Simulation summary

Zr8ZnCdGa2 in P422
functional: OFR2
unit cell volume: 243.9 Å³
number of formula units Z: 1

orthorhombic MoWCo₄Ni₂ in Cmmm
functional: mBEEF
unit cell volume: 178.9 Å³
number of atoms in the cell: 16
volume per atom: 11.18 Å³

cubic spinel ZnGa₂O₄
functional: MACE-MPA-0 (machine-learned potential)
unit cell volume (56 atoms): 605.6 Å³

monoclinic Ge₂AsS₂ in C2/m
functional: r²SCAN+D4
unit cell volume: 490.2 Å³
number of atoms in the cell: 20
volume per atom: 24.51 Å³

Mg3Zr in P4/mmm
functional: PET-OMAD-S (machine-learned potential)
unit cell volume (4 atoms): 86.78 Å³
volume per atom: 21.70 Å³

hexagonal Na₂SeS in P6₃mc
functional: LAK
unit cell volume: 187.6 Å³
number of atoms in the cell: 8
volume per atom: 23.44 Å³

trigonal Li₇Hf₁₄N₁₈ in P-3
functional: r²SCAN
unit cell volume: 478.9 Å³
number of atoms in the cell: 39
volume per atom: 12.28 Å³

orthorhombic Sc₄TaP₅ in Immm
functional: GGA-PBEsol
unit cell volume (Z = 2): 348.1 Å³

K2LiAs in Cmcm
functional: r²SCAN
unit cell volume (Z = 4): 485.9 Å³

triclinic Na₂NiP₂O₇ in P-1
functional: r²SCAN
unit cell volume (Z = 2): 270.0 Å³
volume per atom: 11.25 Å³

orthorhombic GaAl₄P₅ in Imm2
functional: GGA-PBE
unit cell volume: 418.3 Å³
number of formula units Z: 2

triclinic SrCrTiO₆ in P-1
functional: r²SCAN
unit cell volume (18 atoms): 229.1 Å³
volume per atom: 12.73 Å³